Simulation summary

PET-OMat-S (machine-learned potential) run on Sc₄PtNi₂Au (space group #166) finished: cell volume V (hexagonal axes) = 419.1 Å³, number of atoms in the cell = 24, volume per atom = 17.46 Å³
DFT (PBEsol) run on Th₂ZnGa₃ (space group #69) finished: cell volume V (Z = 8) = 1032 Å³
r2SCAN+rVV10 run on CaYO(BO₃) (space group #62) finished: cell volume V (Z = 4) = 354.8 Å³, volume per atom = 12.67 Å³
DFT (r2SCAN) run on TaSiC₂ (space group #160) finished: cell volume V (hexagonal axes) = 147.1 Å³, number of formula units Z = 3, volume per atom = 12.26 Å³